r2SCAN predicts that the (010) surface of Zr6GaC4 (space group Cmcm) (ending in 2 Zr over Ga) has a specific surface energy of 2.78 J/m^2.